Formula; Space group; Case; Theory; Remark; Highest phonon wavenumber at q = 0 (without LO–TO splitting) [cm^-1]
Ti₂ZnNi₃Al₂; P-4m2; -; DFT-PBEsol; without LO-TO splitting; 340
Cr2Au5Si; Pbam; -; PET-OMat-S (machine-learned potential); "not the ground state; without LO-TO splitting"; 279
In₄HfO₈; C2/m; -; MACE-MPA-0 (machine-learned potential); without LO-TO splitting; 688
SrPtPb3; I4mm; at 5 GPa; MACE-MPA-0 (machine-learned potential); without LO-TO splitting; 164
CsPbBr3; Cmcm; +2.4% biaxial strain in the (010) plane; DFT-PBEsol; without LO-TO splitting; 137
Ti3W3Si4; Amm2; -; PET-OMAD-S (machine-learned potential); without LO-TO splitting; 487
IrNiO₄; P2/c; -; DFT-PBEsol; "doubtful; without LO-TO splitting"; 692
BeCdSn₂SbAs₃; Cm; -3.6% biaxial strain in the (001) plane; SevenNet-0 (machine-learned potential); without LO-TO splitting; 435
CaSn₂S₃; P-3m1; -; DFT (LDA); without LO-TO splitting; 261
HfTe2; P63mc; -; rVV10; without LO-TO splitting; 174
Sr₄O₃; P-43m; -; DFT-PBEsol; without LO-TO splitting; 359
Cd4ZnSe5; I-4m2; -; DFT-PBEsol; without LO-TO splitting; 209
Sr₆SnPbNF; F-43m; on the lattice of Ca6SnPbNF; DFT (r2SCAN); without LO-TO splitting; 468
Al₄ZrNbO₁₀; Amm2; -; SevenNet-l3i5 (machine-learned potential); without LO-TO splitting; 815
Cr₄Zn₂CO; P-3m1; -; DFT-PBEsol; "not the ground state; doubtful; without LO-TO splitting"; 740
Ga₃NPSb; P3m1; at 6 GPa; DFT (r2SCAN); without LO-TO splitting; 605